First-principles data

Pb₂Cu(BO₃)₂ (P2₁/c, #14), at 300 K; r2SCAN; κL: 1.6 W/m-K; isotopically pure lattice thermal conductivity: 1.6 W/m-K; polycrystalline lattice thermal conductivity (100 nm grain size): 1.3 W/m-K; thermal diffusivity α (lattice only): 0.68 mm²/s; constant-volume heat capacity: 2.28 MJ/(m³ K); heat-capacity-weighted relative anharmonic linewidth (% of phonon frequency): 4.3
Y₂O₂(O₂) (C2/m, #12), at 600 K; r2SCAN; lattice thermal conductivity (κl) along [100]: 8.2 W/m-K; κ_lat (b axis): 8.4 W/m-K; κL along c: 7.3 W/m-K
BaNiMo₂O₈ (R-3, #148), at 600 K; r2SCAN+U; lattice thermal conductivity (κl) along [100]: 1.2 W/m-K; κ_lat (b axis): 1.2 W/m-K; κL along c: 0.85 W/m-K
K₃Ho(PO₄)₂ (P2₁/m, #11), at 300 K; r2SCAN; κL: 1.4 W/m-K; isotopically pure lattice thermal conductivity: 1.4 W/m-K; polycrystalline lattice thermal conductivity (100 nm grain size): 1.2 W/m-K; thermal diffusivity α (lattice only): 0.64 mm²/s; constant-volume heat capacity: 2.18 MJ/(m³ K)
antiperovskite Ca₃PN (Pnma, #62), at 600 K; r2SCAN; κL: 1.9 W/m-K; isotopically pure lattice thermal conductivity: 1.9 W/m-K; polycrystalline lattice thermal conductivity (100 nm grain size): 1.7 W/m-K; thermal diffusivity α (lattice only): 0.97 mm²/s; constant-volume heat capacity: 1.93 MJ/(m³ K); heat-capacity-weighted relative anharmonic linewidth (% of phonon frequency): 5.8
Gd₃NbO₇ (Pnma, #62), at 300 K; r2SCAN; lattice thermal conductivity (κl) along [100]: 2.6 W/m-K; κ_lat (b axis): 2.2 W/m-K; κL along c: 1.7 W/m-K
TiOCl (Pmmn), at 600 K; r2SCAN+U+rVV10; lattice thermal conductivity (κl) along [100]: 5.8 W/m-K; κ_lat (b axis): 7.8 W/m-K; κL along c: 0.75 W/m-K
Mg₂ZnS₃ (Cc, #9), at 600 K; r2SCAN; κL: 5.9 W/m-K; isotopically pure lattice thermal conductivity: 6.0 W/m-K; polycrystalline lattice thermal conductivity (100 nm grain size): 3.7 W/m-K; thermal diffusivity α (lattice only): 3.2 mm²/s; constant-volume heat capacity: 1.86 MJ/(m³ K); heat-capacity-weighted relative anharmonic linewidth (% of phonon frequency): 2.2